DFT results

r²SCAN run on Pb4SiGe3 (Pmm2, no. 25) (remark: without LO-TO splitting) finished: highest-frequency Γ mode without LO–TO splitting = 397 1/cm
SevenNet-l3i5 (machine-learned potential) run on GaAlB2N4 (Cm) (remark: without LO-TO splitting) finished: highest-frequency Γ mode without LO–TO splitting = 964 1/cm
r²SCAN+rVV10 run on MoW2Te2Se4 (P3m1, no. 156) (remark: has imaginary modes; without LO-TO splitting) finished: highest-frequency Γ mode without LO–TO splitting = 347 1/cm
HISS run on Sn6SiO8 (F-43m), at 10 GPa (remark: without LO-TO splitting) finished: highest-frequency Γ mode without LO–TO splitting = 960 1/cm